Simulation summary

formula & symmetry & case & method & remark & result \\
\hline
NiO$_{2}$ (nickel dioxide) & Pnnm, no. 58 & - & r²SCAN+U & - & magnetic moment per atom 0.0 μ_B/atom \\
Sr3V2O3S4 & P63 & - & DFT-r2SCAN & - & B$_{0}$ 54 GPa \\
MgF$_{2}$ (100) [P4$_{2}$/mnm] deposited on Y$_{2}$SiO$_{5}$ (20-1) [C2/c], coincidence cell 2 & - & - & r²SCAN+rVV10 & - & work of separation 1.04 J/m2; shortest film–substrate distance 1.85 angstrom; interface dipole potential step ΔV 0.907 eV \\
Ba5 O15 Ta4 & P-3m1, no. 164 & K$_{Ba}$ center, Wyck. 1a, frac. coords. 0 0 0 & DD-RSH-CAM & further charges may be stable & (0/-1) acceptor level above the valence band 1.56 eV; (0/-1) acceptor level below the conduction band 4.08 eV \\
Au1 Br1 Cl1 I1 Na4 & P2/m, no. 10 & - & DFT-r2SCAN & - & ρ 4.071 g cm⁻³; average nearest-neighbor distance ⟨d$_{NN}$⟩ 2.938 angstrom; a 7.282 angstrom; lattice parameter b 4.229 angstrom; length of lattice vector c 7.455 angstrom; conventional-cell β 109.3 deg \\
Ba2 Ir1 Rh1 & R3m, no. 160 & - & r²SCAN+rVV10 & - & average volume per atom 35 Å³/atom \\
SrAgP (10-10) [P6$_{3}$/mmc] deposited on ZnRh$_{2}$O$_{4}$ (100) [Fd-3m] & - & - & r²SCAN+rVV10 & - & work of separation 2.15 J/m2; shortest film–substrate distance 2.24 angstrom \\
C13H10N2O4 & P-1 & - & r²SCAN+rVV10 & - & average atomic basin volume of carbon from Bader analysis 10.2 Å^3; average atomic basin volume of hydrogen from Bader analysis 6.1 Å^3; average atomic basin volume of oxygen from Bader analysis 15.5 Å^3; average atomic basin volume of nitrogen from Bader analysis 7.0 Å^3 \\
As3 La8 S4 Se1 & R-3m, no. 166 & - & r²SCAN+rVV10 & - & Re ε$_{r}$ at 633 nm wavelength 3.2; optical dielectric constant (imaginary part, 633 nm) 1.4 \\
NiPd(NH$_{3}$)$_{4}$(C$_{2}$O$_{4}$)$_{2}$·4H$_{2}$O & I222, no. 23 & - & r²SCAN+U+rVV10 shifted to the HSE06 gap & - & refractive index along the a axis at 589 nm 1.56; RI at 589 nm (along b) 1.53; n$_{c}$(589 nm) 1.71 \\
Fe4 Ga1 Ir2 Si1 & P-4m2, no. 115 & - & DFT-r2SCAN & - & n(Fe 3d) per atom summed over filled states 6.7; E$_{F}$-referenced center of mass of the occupied Fe 3d partial DOS -2.76 eV; n(Ir 5d) per atom summed over filled states 8.1; E$_{F}$-referenced center of mass of the occupied Ir 5d partial DOS -3.74 eV; n(Ga 4s) per atom summed over filled states 1.2; E$_{F}$-referenced center of mass of the occupied Ga 4s partial DOS -8.15 eV \\
TiAs$_{2}$ (titanium diarsenide) & Pnnm, no. 58 & - & DFT-r2SCAN & - & T$_{c}$ assuming an effective Coulomb repulsion μ* of 0.10 0.00 K; T$_{c}$ assuming an effective Coulomb repulsion μ* of 0.16 0.00 K \\
Co2 Y3 & Cmmm, no. 65 & - & DFT-r2SCAN & - & average partial charge on yttrium by Bader partitioning 0.99 e; average partial charge on cobalt by Bader partitioning -1.49 e \\
KZrF5·H2O & P21/c & - & DFT-r2SCAN & - & average partial charge on potassium by Bader partitioning 0.91 e; average partial charge on zirconium by Bader partitioning 2.87 e; average partial charge on oxygen by Bader partitioning -1.26 e; average partial charge on hydrogen by Bader partitioning 0.65 e; average partial charge on fluorine by Bader partitioning -0.77 e \\
Pm-3m HfIr3(100) on F-43m InAs(100) & - & - & r²SCAN+rVV10 & this method failed a lab check: work of separation & work of separation 3.51 J/m2 \\
Cd1 F6 Na2 Ni1 & P2$_{1}$/c, no. 14 & - & r²SCAN+U & - & m$_{e}$* 0.55 m0 \\
Ca1 Ga2 Zn5 & Immm, no. 71 & - & DFT-r2SCAN & - & absorptive part of the interband relative permittivity at 0.5 eV 28; absorptive part of the interband relative permittivity at 0.75 eV 33; absorptive part of the interband relative permittivity at 1 eV 35; absorptive part of the interband relative permittivity at 1.25 eV 30; absorptive part of the interband relative permittivity at 1.5 eV 24; absorptive part of the interband relative permittivity at 2 eV 22 \\
Cl3 O3 P1 Sn1 & P-1, no. 2 & - & r²SCAN+rVV10, harmonic & relaxed again to a c axis 7% shorter than its try's & frequency of the lowest-lying optic mode at the Brillouin-zone centre (r²SCAN, imaginary taken as negative) 50 cm-1; r2SCAN maximum zone-center phonon frequency without the nonanalytic correction 1128 cm-1; min. cell-doubling phonon freq. (r2SCAN, imaginary as negative) 19 cm-1; r²SCAN minimum phonon frequency (negative if imaginary, otherwise set to 0) 0 cm-1; r²SCAN maximum phonon frequency ω$_{max}$ 1172 cm-1; ⟨ω$_{ph}$⟩ (r2SCAN) 362 cm-1 \\
Ag3AsS4 & Pmn21 & (110) surface, ending in Ag over S & DFT-r2SCAN & - & displacement of surface silver atoms away from the middle of the slab -0.72 angstrom \\
Tl2CaMnBr6 & R-3 & - & r²SCAN+U+rVV10 & - & average atomic basin volume of thallium from Bader analysis 33.4 Å^3; average atomic basin volume of calcium from Bader analysis 13.5 Å^3; average atomic basin volume of manganese from Bader analysis 12.0 Å^3; average atomic basin volume of bromine from Bader analysis 36.8 Å^3 \\
KScP2Se7 & C2 & - & r²SCAN+rVV10 & - & d$_{NN}$(P–Se) 2.18 angstrom; d$_{NN}$(Sc–Se) 2.67 angstrom; d$_{NN}$(K–Se) 3.39 angstrom \\
N3 Zn1 Zr4 & P6$_{3}$/mmc, no. 194 & - & DFT-r2SCAN & - & B$_{0}$ 180 GPa \\
alpha-V2O5 & Pmmn & S on O's site, site 4e at 0.25 0.1 0.49 & DFT-HSE06 & further charges may be stable & (+4/0) transition level above the valence band 2.38 eV; (+4/0) transition level below the conduction band 0.99 eV \\
Al1 C1 O1 Sc1 & P6$_{3}$mc, no. 186 & - & DFT-r2SCAN & - & E$_{f}$ -1.9 eV/atom \\
weberite-type Y$_{3}$TaO$_{7}$ & C222$_{1}$, no. 20 & Fe$_{Ta}$ center & r²SCAN with HSE06 band edges & further charges may be stable & 0–0 transition energy for electron capture starting from charge state -1 3.07 eV; d$_{FC}$ (electron capture, initial charge state -1) 1.49 eV; mean energy of the phonons coupled to electron capture by a center of charge -1 67 meV; PL peak position for radiative electron capture by the -1 charge state 1.57 eV; photoluminescence linewidth at 300 K for recombination of a conduction-band electron with the defect in charge state -1 0.80 eV \\
Ba4 O1 Sb2 & I4mm, no. 107 & - & r²SCAN+rVV10 & - & electron eff. mass (ab plane) 0.19 m0; effective electron mass in the c direction 0.87 m0 \\
Rb2LaYTe4 & P2/m & - & r²SCAN+rVV10 & - & m$_{e}$* 0.59 m0 \\
Pnma CaTiO3(010) on P4/nmm SmSF(001) & - & - & r²SCAN+rVV10 with HSE06 band edges & 4f levels left out & barrier height for holes going from CaTiO$_{3}$ to SmSF -3.61 eV; barrier height for electrons going from SmSF to CaTiO$_{3}$ -1.72 eV \\
ordered Cd$_{0.2}$Zn$_{0.8}$O & I-4m2, no. 119 & Li$_{Cd}$ center & DD-RSH-CAM & further charges may be stable & (0/-1) acceptor level above the valence band 1.17 eV; (0/-1) acceptor level below the conduction band 1.74 eV \\
monoclinic gallium oxide & - & N$_{O}$-Ti$_{Ga}$ associate & DFT-r2SCAN & N_O–Ti_Ga(+5) may not be converged; the host may rearrange around N_O–Ti_Ga(+5) & E$_{b}$ for (N$_{O}$–Ti$_{Ga}$)$^{+5}$ from N$_{O}^{+4}$ + Ti$_{Ga}^{+1}$ (energy released on pairing) -1.99 eV \\
D019 Fe$_{3}$Sn & - & - & DFT-r2SCAN & - & bandwidth of hyperbolic dispersion 0.00 eV; chroma C* 2; CIELAB lightness 77; CIELAB red–green component -1; yellowness (b*) -1; minimum plasma frequency over polarization directions 5.00 eV \\
Co1 Fe3 Zr2 & R-3m, no. 166 & - & DFT-r2SCAN & - & hyperbolic bandwidth 0.00 eV; average interband ε₂ between 800 and 2500 nm 37 \\